Calculated properties

crystal	functional	remark	result
I41/amd MoB(001) on Fm-3m Au(110), fit 3	r2SCAN+rVV10	-	work of separation W_sep 2.60 J m-2; shortest nearest-neighbor distance across the interface 2.11 Å; ΔΦ (MoB relative to Au) -0.369 eV
monoclinic HfS3(001)/cubic Lu2Ti2O7(110)	r2SCAN+rVV10	-	work of separation W_sep 0.390 J m-2; shortest nearest-neighbor distance across the interface 2.80 Å; interfacial dipole energy -0.409 eV
α-Ge3N4(10-10)/monoclinic TiS3(001)	r2SCAN+rVV10	-	work of separation W_sep 0.58 J m-2; shortest nearest-neighbor distance across the interface 2.38 Å; interfacial dipole energy 0.87 eV
Pm-3m RuAl(110) on P213 PtAl(110)	r2SCAN+rVV10	-	work of separation W_sep 3.40 J m-2; shortest nearest-neighbor distance across the interface 2.33 Å; ΔΦ (RuAl relative to PtAl) 0.10 eV
cubic GaP(110)/hexagonal Na3Sb(10-10)	r2SCAN+rVV10	-	work of separation W_sep 0.478 J m-2; shortest nearest-neighbor distance across the interface 2.67 Å; interfacial dipole energy 1.83 eV
bcc Nb(100)/X1-La2SiO5(100)	r2SCAN+rVV10	this method failed a lab check: work of separation	work of separation W_sep 1.65 J m-2
CuPd(110)–N-ended ε-Fe2N-type Ta2N(11−21) interface	r2SCAN+rVV10	this method failed its lab check	work of separation W_sep 2.67 J m-2; work of adhesion (capped at twice the metal surface energy) 2.67 J m-2; contact angle θ 68 °
antifluorite Li2O(111)/cubic KMgF3(100)	r2SCAN+rVV10	-	work of separation W_sep 0.816 J m-2; shortest nearest-neighbor distance across the interface 1.90 Å; interfacial dipole energy -1.02 eV